r2SCAN meta-GGA run on RaBaPo2 (R-3m) finished: mean linear thermal expansion coefficient at 300 K within the full quasi-harmonic approximation (r2SCAN) = 16.7 ×10⁻⁶ K⁻¹, fraction of the positive contribution to thermal expansion canceled by modes with negative Grüneisen parameters at 300 K (r2SCAN) = 0.0 %